Calculated properties

| Formula | Space group | Method | Density of states at the Fermi energy [per eV per atom] |
|---|---|---|---|
| Sc2Zr3NbN6 | C2/m | r2SCAN | 0.25 |
| ScRu2SiC | Cmcm, No. 63 | r2SCAN | 0.50 |
| GeI3Br4 | Amm2, No. 38 | r2SCAN+rVV10 | 0.062 |
| La3RhIn | C2/m, No. 12 | r2SCAN | 0.87 |
| Y5PtSe4 | I4/mmm, No. 139 | r2SCAN | 0.53 |
| PdIn4Ga | I41/amd, No. 141 | r2SCAN | 0.35 |
| Ca8Ir2Ga | C2/m | r2SCAN | 0.82 |
| Pd2Cu5Si | Pbam | r2SCAN | 0.30 |
| HfNiRhAu | Pmmm, No. 47 | r2SCAN | 0.14 |
| La3Ir2 | P-3m1, No. 164 | r2SCAN | 0.68 |
| K2ScUSe4 | P2/m, No. 10 | r2SCAN+rVV10 | 0.069 |
| DyCr2Ge2 | I4/mmm, No. 139 | r2SCAN | 0.41 |